DFT (r2SCAN) run on palladium gold silicide PdAuSi (F-43m) finished: plasma frequency = 8.56 eV, rms Fermi velocity = 10.4 ×10⁵ m/s, resistivity times mean free path = 7.08 ×10⁻¹⁶ Ω m²
DFT (r2SCAN) run on intermetallic La5RuZn2 (Pbam) finished: plasma frequency = 2.08 eV, rms Fermi velocity = 2.25 ×10⁵ m/s, resistivity times mean free path = 27.3 ×10⁻¹⁶ Ω m², lowest plasma frequency = 1.74 eV, highest plasma frequency = 2.59 eV, resistivity times mean free path along best axis = 18.1 ×10⁻¹⁶ Ω m²
DFT (r2SCAN) run on intermetallic Sc4ZrRu (P4/mmm) finished: plasma frequency = 2.97 eV, rms Fermi velocity = 2.87 ×10⁵ m/s, resistivity times mean free path = 17.2 ×10⁻¹⁶ Ω m², lowest plasma frequency = 2.36 eV, highest plasma frequency = 3.23 eV, resistivity times mean free path along best axis = 14.4 ×10⁻¹⁶ Ω m²
DFT (r2SCAN) run on titanium aluminum boride Ti2AlB2 (P4/mbm) finished: plasma frequency = 2.91 eV, rms Fermi velocity = 3.47 ×10⁵ m/s, resistivity times mean free path = 20.5 ×10⁻¹⁶ Ω m², lowest plasma frequency = 2.20 eV, highest plasma frequency = 3.97 eV, resistivity times mean free path along best axis = 10.5 ×10⁻¹⁶ Ω m²
DFT (r2SCAN) run on intermetallic SrAuIn4 (Cmcm) finished: plasma frequency = 4.63 eV, rms Fermi velocity = 8.51 ×10⁵ m/s, resistivity times mean free path = 21.2 ×10⁻¹⁶ Ω m², lowest plasma frequency = 4.33 eV, highest plasma frequency = 5.07 eV, resistivity times mean free path along best axis = 19.1 ×10⁻¹⁶ Ω m²
DFT (r2SCAN) run on intermetallic SrAg2GaAl (Imm2) finished: plasma frequency = 5.05 eV, rms Fermi velocity = 8.18 ×10⁵ m/s, resistivity times mean free path = 16.5 ×10⁻¹⁶ Ω m², lowest plasma frequency = 4.62 eV, highest plasma frequency = 5.37 eV, resistivity times mean free path along best axis = 14.5 ×10⁻¹⁶ Ω m²
DFT (r2SCAN) run on manganese iron phosphide MnFe3P2 (Pm) finished: plasma frequency = 2.71 eV, rms Fermi velocity = 2.67 ×10⁵ m/s, resistivity times mean free path = 20.8 ×10⁻¹⁶ Ω m², lowest plasma frequency = 2.68 eV, highest plasma frequency = 2.74 eV, resistivity times mean free path along best axis = 15.8 ×10⁻¹⁶ Ω m²
DFT (r2SCAN) run on intermetallic AgAu2In2 (Pmmn) finished: plasma frequency = 6.98 eV, rms Fermi velocity = 11.3 ×10⁵ m/s, resistivity times mean free path = 11.8 ×10⁻¹⁶ Ω m², lowest plasma frequency = 6.00 eV, highest plasma frequency = 7.70 eV, resistivity times mean free path along best axis = 9.80 ×10⁻¹⁶ Ω m²
DFT (r2SCAN) run on intermetallic Ti6NbZn5 (Cmmm) finished: plasma frequency = 1.71 eV, rms Fermi velocity = 1.59 ×10⁵ m/s, resistivity times mean free path = 29.6 ×10⁻¹⁶ Ω m², lowest plasma frequency = 1.15 eV, highest plasma frequency = 2.20 eV, resistivity times mean free path along best axis = 19.0 ×10⁻¹⁶ Ω m²
DFT (r2SCAN) run on tungsten nickel silicide W2Ni3Si (P6_3/mmc) finished: plasma frequency = 2.97 eV, rms Fermi velocity = 2.46 ×10⁵ m/s, resistivity times mean free path = 14.7 ×10⁻¹⁶ Ω m², lowest plasma frequency = 2.88 eV, highest plasma frequency = 3.15 eV, resistivity times mean free path along best axis = 13.0 ×10⁻¹⁶ Ω m²
r2SCAN+rVV10 run on lanthanum bismuth selenide La4Bi3Se (P2/c) finished: plasma frequency = 2.93 eV, rms Fermi velocity = 6.02 ×10⁵ m/s, resistivity times mean free path = 35.2 ×10⁻¹⁶ Ω m², lowest plasma frequency = 2.86 eV, highest plasma frequency = 3.03 eV, resistivity times mean free path along best axis = 32.3 ×10⁻¹⁶ Ω m²